Simulation summary

Crystal  Space group  Functional  Remark  Result
BaTc2F11  I4/mcm  r2SCAN shifted to the HSE06 gap  -  calculated absorption threshold measured from the band-gap energy 0.01 eV; energy at which direct absorption first reaches 10 per micrometre 0.68 eV; direct absorption coefficient at 589 nm 0.00 per μm
C13H10N4O4  P-1  r2SCAN+rVV10 shifted to the HSE06 gap  -  calculated absorption threshold measured from the band-gap energy 0.03 eV; energy at which direct absorption first reaches 10 per micrometre 2.79 eV; direct absorption coefficient at 589 nm 0.00 per μm; photovoltaic efficiency limit of a 0.5 μm film from direct optical transitions 7.8 %
Sr2BiAlS5  Cmc21  r2SCAN shifted to the HSE06 gap + SOC  -  calculated absorption threshold measured from the band-gap energy 0.17 eV; energy at which direct absorption first reaches 10 per micrometre 2.70 eV; direct absorption coefficient at 589 nm 0.00 per μm; photovoltaic efficiency limit of a 0.5 μm film from direct optical transitions 12.5 %
RbNdTe4  P4/nbm  r2SCAN+rVV10 shifted to the HSE06 gap  4f levels left out  calculated absorption threshold measured from the band-gap energy 1.10 eV; energy at which direct absorption first reaches 10 per micrometre 2.07 eV; direct absorption coefficient at 589 nm 14 per μm; photovoltaic efficiency limit of a 0.5 μm film from direct optical transitions 7.8 %
LuHPo  P-6m2  r2SCAN shifted to the HSE06 gap + SOC  -  calculated absorption threshold measured from the band-gap energy 0.37 eV; energy at which direct absorption first reaches 10 per micrometre 2.49 eV; direct absorption coefficient at 589 nm 5.2 per μm; photovoltaic efficiency limit of a 0.5 μm film from direct optical transitions 21.1 %
CsFeIO6  P312  r2SCAN shifted to the HSE06 gap  -  calculated absorption threshold measured from the band-gap energy 0.30 eV; direct absorption coefficient at 589 nm 7.2 per μm; photovoltaic efficiency limit of a 0.5 μm film from direct optical transitions 22.6 %
Bi2O2S  I4/mmm  r2SCAN shifted to the HSE06 gap + SOC  -  calculated absorption threshold measured from the band-gap energy 0.75 eV; energy at which direct absorption first reaches 10 per micrometre 2.26 eV; direct absorption coefficient at 589 nm 2.5 per μm; photovoltaic efficiency limit of a 0.5 μm film from direct optical transitions 12.5 %
SrCrPa2O8  Cmmm  r2SCAN shifted to the HSE06 gap  -  calculated absorption threshold measured from the band-gap energy 0.48 eV; energy at which direct absorption first reaches 10 per micrometre 2.86 eV; direct absorption coefficient at 589 nm 0.00 per μm; photovoltaic efficiency limit of a 0.5 μm film from direct optical transitions 7.9 %
KAgUTe3  Cmcm  r2SCAN+rVV10 shifted to the HSE06 gap  -  calculated absorption threshold measured from the band-gap energy 0.47 eV; energy at which direct absorption first reaches 10 per micrometre 2.04 eV; direct absorption coefficient at 589 nm 13 per μm; photovoltaic efficiency limit of a 0.5 μm film from direct optical transitions 18.1 %
Cs2PaSeI5  I4mm  r2SCAN shifted to the HSE06 gap + SOC  -  calculated absorption threshold measured from the band-gap energy 0.17 eV; energy at which direct absorption first reaches 10 per micrometre 3.29 eV; direct absorption coefficient at 589 nm 0.00 per μm; photovoltaic efficiency limit of a 0.5 μm film from direct optical transitions 11.3 %
Ba2PN3  Cmcm  r2SCAN shifted to the HSE06 gap  -  calculated absorption threshold measured from the band-gap energy 0.26 eV; energy at which direct absorption first reaches 10 per micrometre 3.46 eV; direct absorption coefficient at 589 nm 0.00 per μm; photovoltaic efficiency limit of a 0.5 μm film from direct optical transitions 6.4 %
TlCuVCl5  C2/c  r2SCAN+U+rVV10 shifted to the HSE06 gap  -  calculated absorption threshold measured from the band-gap energy 0.02 eV; energy at which direct absorption first reaches 10 per micrometre 1.85 eV; direct absorption coefficient at 589 nm 43 per μm; photovoltaic efficiency limit of a 0.5 μm film from direct optical transitions 26.6 %